monoclinic ScZr$_2$Au$_6$ in C2/m, monoclinic / r²SCAN / field gradient Vzz (Sc) 0.60 ×10²¹ V/m² / field gradient's asymmetry (Sc) 1 / quadrupole coupling size (Sc) 3.21 MHz / highest NQR line (Sc) 0.615 MHz / field gradient Vzz (Zr) 3.34 ×10²¹ V/m² / field gradient's asymmetry (Zr) 0.26
trigonal AcMgOsO$_6$ in P312, trigonal / r²SCAN / field gradient Vzz (O) -5.04 ×10²¹ V/m² / field gradient's asymmetry (O) 0.86 / quadrupole coupling size (O) 3.12 MHz / highest NQR line (O) 0.844 MHz
triclinic CsAg$_2$SnCl$_8$ in P-1, triclinic / r²SCAN+rVV10 / field gradient Vzz (Cs) -4.27 ×10²¹ V/m² / field gradient's asymmetry (Cs) 0.71 / quadrupole coupling size (Cs) 0.354 MHz / highest NQR line (Cs) 0.072 MHz / field gradient Vzz (Ag) 3.73 ×10²¹ V/m² / field gradient's asymmetry (Ag) 0.92
orthorhombic VPd$_6$Zn$_5$ in Cmmm, orthorhombic / r²SCAN / field gradient Vzz (V) 1.12 ×10²¹ V/m² / field gradient's asymmetry (V) 0.78 / quadrupole coupling size (V) 1.41 MHz / highest NQR line (V) 0.283 MHz
orthorhombic Sc$_2$Pd$_4$Al$_3$ in Cmce, orthorhombic / r²SCAN / field gradient Vzz (Sc) 1.57 ×10²¹ V/m² / field gradient's asymmetry (Sc) 0.60 / quadrupole coupling size (Sc) 8.33 MHz / highest NQR line (Sc) 1.72 MHz
hexagonal Sc$_4$SnSiC$_2$ in P-6m2, hexagonal / r²SCAN / field gradient Vzz (Sn) -38.6 ×10²¹ V/m² / field gradient's asymmetry (Sn) 0.00 / field gradient Vzz (Si) -10.1 ×10²¹ V/m² / field gradient's asymmetry (Si) 0.00 / field gradient Vzz (C) 0.49 ×10²¹ V/m² / field gradient's asymmetry (C) 0.00
triclinic RbY(SeO$_3$)Cl$_2$ in P-1, triclinic / r²SCAN / field gradient Vzz (Rb) 3.74 ×10²¹ V/m² / field gradient's asymmetry (Rb) 0.77 / quadrupole coupling size (Rb) 12.1 MHz / highest NQR line (Rb) 6.60 MHz / field gradient Vzz (Y) 4.96 ×10²¹ V/m² / field gradient's asymmetry (Y) 0.55
Zr9Mo4Ni in P63/mmc / r²SCAN / field gradient Vzz (Ni) 6.51 ×10²¹ V/m² / field gradient's asymmetry (Ni) 0.00 / quadrupole coupling size (Ni) 25.5 MHz / highest NQR line (Ni) 12.8 MHz
triclinic C$_{32}$H$_{32}$N$_2$O$_4$S$_4$ in P-1, triclinic / r²SCAN+rVV10 / field gradient Vzz (N) -7.42 ×10²¹ V/m² / field gradient's asymmetry (N) 0.06 / quadrupole coupling size (N) 3.67 MHz / highest NQR line (N) 2.81 MHz
monoclinic TlBaMnBr$_5$ in C2/c, monoclinic / r²SCAN+U+rVV10 / field gradient Vzz (Mn) 1.09 ×10²¹ V/m² / field gradient's asymmetry (Mn) 0.65 / quadrupole coupling size (Mn) 8.69 MHz / highest NQR line (Mn) 2.43 MHz
tetragonal La$_2$MoO$_6$ in I-42m, tetragonal / r²SCAN / field gradient Vzz (La) -17.1 ×10²¹ V/m² / field gradient's asymmetry (La) 0.67 / quadrupole coupling size (La) 85.1 MHz / highest NQR line (La) 17.4 MHz / field gradient Vzz (Mo) -5.16 ×10²¹ V/m² / field gradient's asymmetry (Mo) 0.00
orthorhombic AuPSe in Pca2$_1$, orthorhombic / r²SCAN+rVV10 / field gradient Vzz (P) 7.25 ×10²¹ V/m² / field gradient's asymmetry (P) 0.79 / field gradient Vzz (Se) -19.2 ×10²¹ V/m² / field gradient's asymmetry (Se) 0.93
Rb2U2PuTe6 in C2/m / r²SCAN+rVV10 / field gradient Vzz (Rb) -2.76 ×10²¹ V/m² / field gradient's asymmetry (Rb) 0.13 / quadrupole coupling size (Rb) 8.92 MHz / highest NQR line (Rb) 4.47 MHz
trigonal BaGa$_2$Ge$_2$ in P-3m1, trigonal / r²SCAN / field gradient Vzz (Ba) -2.81 ×10²¹ V/m² / field gradient's asymmetry (Ba) 0.00 / quadrupole coupling size (Ba) 16.0 MHz / highest NQR line (Ba) 8.01 MHz / field gradient Vzz (Ga) 1.44 ×10²¹ V/m² / field gradient's asymmetry (Ga) 0.00
tetragonal Sr$_4$YZn$_5$ in P4/mmm, tetragonal / r²SCAN / field gradient Vzz (Y) 6.44 ×10²¹ V/m² / field gradient's asymmetry (Y) 0.00
hexagonal CaNi$_3$Ge$_2$ in P6$_3$/mmc, hexagonal / r²SCAN / field gradient Vzz (Ca) -1.12 ×10²¹ V/m² / field gradient's asymmetry (Ca) 0.00 / quadrupole coupling size (Ca) 1.11 MHz / highest NQR line (Ca) 0.238 MHz / field gradient Vzz (Ge) 3.38 ×10²¹ V/m² / field gradient's asymmetry (Ge) 0.00
monoclinic SbAs$_2$Se$_6$ in C2/c, monoclinic / r²SCAN+rVV10 / field gradient Vzz (Sb) -1.33 ×10²¹ V/m² / field gradient's asymmetry (Sb) 0.47 / quadrupole coupling size (Sb) 17.4 MHz / highest NQR line (Sb) 5.03 MHz / field gradient Vzz (As) -9.04 ×10²¹ V/m² / field gradient's asymmetry (As) 0.17
triclinic Sr$_6$MgTe$_8$O$_{22}$ in P1, triclinic / r²SCAN / field gradient Vzz (Mg) 1.85 ×10²¹ V/m² / field gradient's asymmetry (Mg) 0.21 / quadrupole coupling size (Mg) 8.90 MHz / highest NQR line (Mg) 2.64 MHz
Nb2FeCo9 in P4/mmm / r²SCAN / field gradient Vzz (Nb) -0.43 ×10²¹ V/m² / field gradient's asymmetry (Nb) 0.00 / quadrupole coupling size (Nb) 3.33 MHz / highest NQR line (Nb) 0.555 MHz / field gradient Vzz (Fe) -0.03 ×10²¹ V/m²
Ca2MgO3 in P-3m1 / r²SCAN / field gradient Vzz (Ca) -1.38 ×10²¹ V/m² / field gradient's asymmetry (Ca) 0.00 / quadrupole coupling size (Ca) 1.36 MHz / highest NQR line (Ca) 0.291 MHz / field gradient Vzz (Mg) 0.68 ×10²¹ V/m² / field gradient's asymmetry (Mg) 0.00
orthorhombic C$_2$H$_3$ClCuN in Pnma, orthorhombic / r²SCAN+rVV10 / field gradient Vzz (Cu) -4.62 ×10²¹ V/m² / field gradient's asymmetry (Cu) 0.27 / quadrupole coupling size (Cu) 24.6 MHz / highest NQR line (Cu) 12.4 MHz / field gradient Vzz (N) -4.88 ×10²¹ V/m² / field gradient's asymmetry (N) 0.02
tetragonal Sr$_2$IrPt$_3$Ga$_4$ in P-4m2, tetragonal / r²SCAN / field gradient Vzz (Sr) 1.25 ×10²¹ V/m² / field gradient's asymmetry (Sr) 0.72 / quadrupole coupling size (Sr) 9.19 MHz / highest NQR line (Sr) 1.46 MHz
PbAlCl5 in C2/c / r²SCAN+rVV10 / field gradient Vzz (Pb) -35.2 ×10²¹ V/m² / field gradient's asymmetry (Pb) 0.32 / field gradient Vzz (Al) -0.23 ×10²¹ V/m² / field gradient's asymmetry (Al) 0.35 / quadrupole coupling size (Al) 0.818 MHz / highest NQR line (Al) 0.240 MHz
trigonal CsCrVI$_6$ in P312, trigonal / r²SCAN+U+rVV10 / field gradient Vzz (I) -32.7 ×10²¹ V/m² / field gradient's asymmetry (I) 0.96 / quadrupole coupling size (I) 544 MHz / highest NQR line (I) 145 MHz